First-principles data

## cubic VTl3Se4 in I-43m, no. 217
r²SCAN's bands fitted to HSE06's (with spin-orbit coupling) results
energy gap E_g of the band structure used, at the HSE06+SOC level: 2.22 eV

## Sn2GeTe3 in Cmc21, temperature: 600, bands: hse06, carriers: holes, doping: 19
r²SCAN's bands fitted to HSE06's (with spin-orbit coupling) results
energy gap E_g of the band structure used, at the HSE06+SOC level: 0.56 eV

## cubic Ni3Hf3Sb4 in I-43d, no. 220
r²SCAN's bands fitted to HSE06's (with spin-orbit coupling) results
energy gap E_g of the band structure used, at the HSE06+SOC level: 0.70 eV

## monoclinic InCd2AgS4 in Cm, no. 8
r²SCAN's bands fitted to HSE06's (with spin-orbit coupling) results
energy gap E_g of the band structure used, at the HSE06+SOC level: 1.26 eV

## trigonal NbSr2Li3P4 in P-3m1, no. 164, temperature: 900, bands: hse06, carriers: holes, doping: 19
r²SCAN's bands fitted to HSE06's (with spin-orbit coupling) results
energy gap E_g of the band structure used, at the HSE06+SOC level: 1.04 eV

## monoclinic ScBiSr2O6 in P21/c, no. 14
r²SCAN's bands fitted to HSE06's (with spin-orbit coupling) results
energy gap E_g of the band structure used, at the HSE06+SOC level: 3.79 eV

## trigonal Zn2CaAs2 in P-3m1, no. 164, temperature: 600, bands: hse06, carriers: electrons, doping: 19
r²SCAN's bands fitted to HSE06's (with spin-orbit coupling) results
energy gap E_g of the band structure used, at the HSE06+SOC level: 1.18 eV

## monoclinic Bi4Au3ThLaBa in Cc, no. 9, temperature: 300, bands: hse06, carriers: holes, doping: 19
r²SCAN's bands fitted to HSE06's (with spin-orbit coupling) results
energy gap E_g of the band structure used, at the HSE06+SOC level: 0.40 eV

## rock salt YN
r²SCAN's bands fitted to HSE06's (with spin-orbit coupling) results
energy gap E_g of the band structure used, at the HSE06+SOC level: 1.07 eV

## Cu2SiTe3 in Pnnm, temperature: 900, bands: hse06, carriers: holes, doping: 19
r²SCAN's bands fitted to HSE06's (with spin-orbit coupling) results
energy gap E_g of the band structure used, at the HSE06+SOC level: 0.88 eV

## monoclinic Au2SbAsTe2 in Cc, no. 9, temperature: 600, bands: hse06, carriers: electrons, doping: 19
r²SCAN's bands fitted to HSE06's (with spin-orbit coupling) results
energy gap E_g of the band structure used, at the HSE06+SOC level: 0.43 eV

## monoclinic Sc5Cu9Se12 in Pm, no. 6
r²SCAN's bands fitted to HSE06's (with spin-orbit coupling) results
energy gap E_g of the band structure used, at the HSE06+SOC level: 0.96 eV